KYTiO4 in P-421m | r²SCAN+rVV10 | volume of the unit cell (Z = 4): 373.5 Å³
Ba2YPdO6 in Fm-3m | r²SCAN+rVV10 | unit cell volume (Z = 4): 575.4 Å³
cubic Laves phase LuFe$_{2}$ | DFT (r2SCAN) | unit-cell volume (Z = 8): 379.4 Å³
Cs$_{2}$AgInBr$_{6}$ in P4/mmm, #123 | HSEsol | unit-cell volume (Z = 1): 330.0 Å³